Simulation summary

compound, symmetry, functional, result
Ba3H5I, P-6m2, r2SCAN+rVV10, volume of the unit cell 189.2 Å³; number of atoms in the cell 9
Sr₄NiS₆, #167, r²SCAN, unit cell volume (hexagonal axes) 1570 Å³; number of atoms in the cell 66; volume per atom 23.78 Å³
Ta2NbAl9, Fmmm, r²SCAN, volume of the unit cell (48 atoms) 752.6 Å³
cesium hexafluorobromate(V), #166, DFT-LDA, "unit-cell volume (hexagonal axes, 24 atoms) 384.9 Å³"
CsAcCl₄, #227, GGA-PBEsol, cell volume V 3191 Å³; number of atoms in the cell 96
TaWCN, #25, r²SCAN, volume of the conventional unit cell 42.44 Å³; number of atoms in the cell 4; volume per atom 10.61 Å³
KSb, #14, r2SCANh, unit cell volume 614.2 Å³; number of formula units Z 8; volume per atom 38.39 Å³
Hf₂ReIr, #123, r²SCAN, unit cell volume (Z = 1) 69.20 Å³
SFWO, #225, GGA-PBEsol, cell volume (40 atoms) 490.2 Å³
AuAg₂AsS₄, #111, PET-OMat-S (machine-learned potential), cell volume V 185.0 Å³; number of formula units Z 1
Ni₃Ga, #225, DFT-LDA, unit-cell volume 171.1 Å³; number of atoms in the cell 16
CsAsO₃, #28, r²SCAN, volume of the conventional unit cell 209.4 Å³; number of formula units Z 2
TiAlTa₂C₄, #10, rVV10, conventional cell volume 86.59 Å³; number of atoms in the cell 8
As₂SeS₂O₂, #15, r2SCAN+D3(BJ), volume of the unit cell 537.2 Å³; number of formula units Z 4
Nb₆AuCd, #200, r²SCAN, volume of the conventional unit cell (8 atoms) 144.6 Å³
rubidium fluoride, #63, r²SCAN, unit cell volume (16 atoms) 318.7 Å³
BiSb₃Te₆, #6, PET-OMat-S+D3(BJ) (machine-learned potential), cell volume (Z = 1) 324.6 Å³; volume per atom 32.46 Å³
Li₆Si, #166, GGA-PBEsol, unit cell volume (hexagonal axes) 338.1 Å³; number of formula units Z 3; volume per atom 16.10 Å³
ordered Mg₀.₅Zn₀.₅Te, #156, PBE+U, cell volume V (12 atoms) 381.6 Å³; volume per atom 31.80 Å³
Ti₁₅Ga₅Sn₄, #140, r²SCAN, unit cell volume 1669 Å³; number of atoms in the cell 96
cubic LiRhO₂, -, r2SCAN+rVV10, volume of the unit cell 602.2 Å³; number of formula units Z 16
Au, Im-3m, GGA-PBEsol, unit cell volume 33.97 Å³; number of atoms in the cell 2
Co3Ni, P63/mmc, r²SCAN, cell volume (8 atoms) 84.72 Å³; volume per atom 10.59 Å³
MgIr₂Ge, #225, r²SCAN, unit cell volume 225.6 Å³; number of atoms in the cell 16